Within r²SCAN, Cs2TlPaF8 in I-4m2, tetragonal is found to have a shortest Pa–F bond length of 2.22 angstrom, a shortest Tl–F bond length of 2.91 angstrom and a shortest Cs–F bond length of 2.95 angstrom.